indium(I) sulfide (R3̄m, no. 166) / r²SCAN / electrical resistivity due to phonon scattering at 300 K in the direction of highest conductivity (r²SCAN plus any spin-orbit coupling correction) 67.40 μΩ-cm